{"formula": "SrCu2O3", "sg": "Cmmm", "case": "Cu 2p, reference: copper, in space group 225", "xc": "r²SCAN", "remark": "Divalent Cu's line probably comes out about 2 eV too low, so even the shift's sign may be wrong", "core-level shift excluding final-state screening [eV]": -0.17}